Computed values

* MgIn intermetallic (C2/m): r2SCAN unscreened free-electron (Drude) plasma energy 8.64 eV, lowest bare plasma energy over all polarisations 7.42 eV, lowest plasmon frequency 11.37 eV, −ε1/ε2 at 633 nm 1.4, solar energy absorption of an opaque layer 15 %, T_lum (film thickness 10 nm) 14 %
* DyGa3 intermetallic (R-3m): r2SCAN unscreened free-electron (Drude) plasma energy 3.82 eV, lowest bare plasma energy over all polarisations 3.47 eV, lowest plasmon frequency 14.39 eV, −ε1/ε2 at 633 nm 0.36, solar energy absorption of an opaque layer 31 %, T_lum (film thickness 10 nm) 13 %
* iridium palladium antimonide (IrPd2Sb6) (P-31m): r2SCAN unscreened free-electron (Drude) plasma energy 3.53 eV, lowest bare plasma energy over all polarisations 3.30 eV, lowest plasmon frequency 16.20 eV, solar energy absorption of an opaque layer 41 %, T_lum (film thickness 10 nm) 13 %, width of the hyperbolic region 0.00 eV
* RhIr2 intermetallic (P-3m1): r2SCAN unscreened free-electron (Drude) plasma energy 9.73 eV, lowest bare plasma energy over all polarisations 9.30 eV, −ε1/ε2 at 633 nm 0.73, solar energy absorption of an opaque layer 19 %, T_lum (film thickness 10 nm) 9 %, width of the hyperbolic region 0.00 eV
* Ir2Zn3 intermetallic (C2/m): r2SCAN unscreened free-electron (Drude) plasma energy 4.43 eV, lowest bare plasma energy over all polarisations 3.84 eV, lowest plasmon frequency 16.52 eV, −ε1/ε2 at 633 nm 0.06, solar energy absorption of an opaque layer 40 %, T_lum (film thickness 10 nm) 19 %
* Pt3Sb2S2 (I213): r2SCAN unscreened free-electron (Drude) plasma energy 2.99 eV, lowest plasmon frequency 19.62 eV, −ε1/ε2 at 633 nm 0.14, solar energy absorption of an opaque layer 44 %, T_lum (film thickness 10 nm) 31 %, mean interband ε″ (800–2500 nm) 44
* Sc10Ge3Si3 (P-62m): r2SCAN unscreened free-electron (Drude) plasma energy 1.74 eV, lowest bare plasma energy over all polarisations 1.59 eV, lowest plasmon frequency 15.53 eV, solar energy absorption of an opaque layer 50 %, T_lum (film thickness 10 nm) 24 %, width of the hyperbolic region 0.00 eV
* W3Al (Cmcm): r2SCAN unscreened free-electron (Drude) plasma energy 3.33 eV, lowest bare plasma energy over all polarisations 2.60 eV, lowest plasmon frequency 23.55 eV, solar energy absorption of an opaque layer 43 %, T_lum (film thickness 10 nm) 15 %, width of the hyperbolic region 0.00 eV
* Rh3Au2In8 intermetallic (Cmmm): r2SCAN unscreened free-electron (Drude) plasma energy 4.87 eV, lowest bare plasma energy over all polarisations 4.77 eV, lowest plasmon frequency 11.82 eV, −ε1/ε2 at 633 nm 0.34, solar energy absorption of an opaque layer 37 %, T_lum (film thickness 10 nm) 31 %
* Y2NbRh5Zn2 intermetallic (P4/mbm): r2SCAN unscreened free-electron (Drude) plasma energy 3.22 eV, lowest bare plasma energy over all polarisations 2.52 eV, lowest plasmon frequency 12.12 eV, −ε1/ε2 at 633 nm 0.09, solar energy absorption of an opaque layer 41 %, T_lum (film thickness 10 nm) 25 %
* Sc3Ni4Al2 (C2/m): r2SCAN unscreened free-electron (Drude) plasma energy 3.74 eV, lowest bare plasma energy over all polarisations 2.69 eV, lowest plasmon frequency 14.24 eV, −ε1/ε2 at 633 nm 0.07, solar energy absorption of an opaque layer 41 %, T_lum (film thickness 10 nm) 27 %
* TiNbCrIr intermetallic (F-43m): r2SCAN unscreened free-electron (Drude) plasma energy 3.38 eV, lowest plasmon frequency 9.47 eV, −ε1/ε2 at 633 nm 0.06, solar energy absorption of an opaque layer 37 %, T_lum (film thickness 10 nm) 11 %, mean interband ε″ (800–2500 nm) 43
* Ca6ZnAl intermetallic (I4/mmm): r2SCAN unscreened free-electron (Drude) plasma energy 3.43 eV, lowest bare plasma energy over all polarisations 2.97 eV, lowest plasmon frequency 9.57 eV, −ε1/ε2 at 633 nm 1.8, solar energy absorption of an opaque layer 30 %, T_lum (film thickness 10 nm) 60 %
* strontium palladium antimonide (Sr3Pd2Sb3) (Cmcm): r²SCAN+rVV10 unscreened free-electron (Drude) plasma energy 2.59 eV, lowest bare plasma energy over all polarisations 2.16 eV, lowest plasmon frequency 12.72 eV, solar energy absorption of an opaque layer 60 %, T_lum (film thickness 10 nm) 39 %, width of the hyperbolic region 0.00 eV
* Y3Pd2Si4 (C2/m): r2SCAN unscreened free-electron (Drude) plasma energy 3.39 eV, lowest bare plasma energy over all polarisations 2.38 eV, lowest plasmon frequency 15.29 eV, −ε1/ε2 at 633 nm 0.17, solar energy absorption of an opaque layer 47 %, T_lum (film thickness 10 nm) 39 %
* PdBiSb (P21/m): r²SCAN+rVV10 unscreened free-electron (Drude) plasma energy 5.09 eV, lowest bare plasma energy over all polarisations 4.58 eV, lowest plasmon frequency 15.53 eV, −ε1/ε2 at 633 nm 0.30, solar energy absorption of an opaque layer 34 %, T_lum (film thickness 10 nm) 19 %
* La2Zn2Ga intermetallic (C2/m): r2SCAN unscreened free-electron (Drude) plasma energy 2.23 eV, lowest bare plasma energy over all polarisations 2.07 eV, lowest plasmon frequency 12.30 eV, −ε1/ε2 at 633 nm 0.10, solar energy absorption of an opaque layer 41 %, T_lum (film thickness 10 nm) 21 %
* yttrium gold selenide (Y4AuSe3) (Cmmm): r2SCAN unscreened free-electron (Drude) plasma energy 2.97 eV, lowest bare plasma energy over all polarisations 2.60 eV, lowest plasmon frequency 12.51 eV, solar energy absorption of an opaque layer 54 %, T_lum (film thickness 10 nm) 47 %, width of the hyperbolic region 0.00 eV
* HfZrGeC (P-6m2): r2SCAN unscreened free-electron (Drude) plasma energy 4.49 eV, lowest bare plasma energy over all polarisations 3.13 eV, lowest plasmon frequency 19.18 eV, solar energy absorption of an opaque layer 45 %, T_lum (film thickness 10 nm) 23 %, width of the hyperbolic region 0.00 eV
* YSbS (P4/nmm): r2SCAN unscreened free-electron (Drude) plasma energy 5.02 eV, lowest bare plasma energy over all polarisations 0.35 eV, lowest plasmon frequency 16.71 eV, solar energy absorption of an opaque layer 49 %, width of the hyperbolic region 0.92 eV
* BaInSn intermetallic (P3m1): r2SCAN unscreened free-electron (Drude) plasma energy 3.17 eV, lowest plasmon frequency 10.31 eV, interband absorption onset energy 0.48 eV, solar energy absorption of an opaque layer 56 %, T_lum (film thickness 10 nm) 34 %, width of the hyperbolic region 0.00 eV
* Cu (R-3m): r2SCAN unscreened free-electron (Drude) plasma energy 8.88 eV, −ε1/ε2 at 633 nm 0.90, solar energy absorption of an opaque layer 22 %, T_lum (film thickness 10 nm) 32 %, width of the hyperbolic region 0.00 eV, mean interband ε″ (800–2500 nm) 4.4 [measured: Cu (Fm-3m): plasma energy 9.3 eV (optical constants)]
* Fe3Ni intermetallic (P4/mmm): r2SCAN unscreened free-electron (Drude) plasma energy 6.67 eV, lowest bare plasma energy over all polarisations 6.08 eV, lowest plasmon frequency 12.09 eV, −ε1/ε2 at 633 nm 0.08, solar energy absorption of an opaque layer 36 %, T_lum (film thickness 10 nm) 19 %
* Sc6CS5 (C2/m): r2SCAN unscreened free-electron (Drude) plasma energy 4.00 eV, lowest bare plasma energy over all polarisations 3.83 eV, lowest plasmon frequency 11.87 eV, −ε1/ε2 at 633 nm 0.26, solar energy absorption of an opaque layer 52 %, T_lum (film thickness 10 nm) 75 %